[r2SCAN+U] hexagonal MnTl3O4 (#173): unit cell volume = 335.4 Å³, number of atoms in the cell = 16, volume per atom = 20.96 Å³
[DFT-LDA] α-germanium selenide (#62): unit cell volume (8 atoms) = 171.0 Å³
[r2SCAN+rVV10] monoclinic Sc3YTe6 (#11): unit cell volume (Z = 2) = 579.8 Å³
[r2SCAN meta-GGA] tetragonal AgNi2CoN (#123): unit cell volume (Z = 1) = 55.35 Å³
[r2SCAN+rVV10] orthorhombic SnZnSiO5 (#58): unit cell volume (32 atoms) = 410.6 Å³, volume per atom = 12.83 Å³
[r2SCAN meta-GGA] tetragonal ZnCr2 (#139) (remark: not the ground state; doubtful): unit cell volume (Z = 2) = 73.20 Å³
[HSE06 hybrid DFT] monoclinic Pt2NbTa (#12): unit cell volume = 257.0 Å³, number of formula units Z = 4
[r2SCAN meta-GGA] Ca2CuO3 (Immm): unit cell volume = 148.8 Å³, number of formula units Z = 2
[r2SCAN+rVV10] LuYTe3 (R-3): unit cell volume (hexagonal axes, Z = 6) = 1028 Å³
[r2SCAN+rVV10] orthorhombic Bi2ScRb3 (#72): unit cell volume (24 atoms) = 1072 Å³
[r2SCAN meta-GGA] MgNi (P4/mmm): unit cell volume (Z = 1) = 27.28 Å³
[r2SCAN meta-GGA] Y6Ir5Ag (Immm): unit cell volume = 490.3 Å³, number of atoms in the cell = 24
[DFT (PBE)] zinc blende gallium bismuthide: unit cell volume (Z = 4) = 268.8 Å³
[DFT (PBE)] monoclinic Zn4Cu (#12): unit cell volume = 280.4 Å³, number of formula units Z = 4
[r2SCAN+rVV10] Mg2ZnAs2 (Fdd2): unit cell volume (40 atoms) = 834.8 Å³
[DFT (PBEsol)] hexagonal GaTi2Ge (#194): unit cell volume = 137.5 Å³, number of formula units Z = 2, volume per atom = 17.19 Å³